Simulation summary

AgV4S8 in Pm
functional: r2SCAN+rVV10
C11: 163 GPa
C12: 40.4 GPa
C13: 15.2 GPa
C22: 173 GPa
C23: 16.1 GPa
C33: 69.0 GPa

tetragonal Hf₂Ni₃Zn in P4mm
functional: r²SCAN
average Bader charge of Hf: 1.49 e
average Bader charge of Ni: -0.87 e
average Bader charge of Zn: -0.39 e